When As4Ba2CaIn2 (C2/m) is calculated with r²SCAN+rVV10, the shear modulus is 24.8 GPa, the Young's modulus is 62.7 GPa, the Poisson ratio is 0.26, the density is 5.43 g/cm³, the hydrostatic bulk modulus is 43.5 GPa and the universal anisotropy index is 0.31.